monoclinic MnCl₂F (C2/m) was studied in r2SCAN+U, where its Curie Weiss temperature equals 131 K.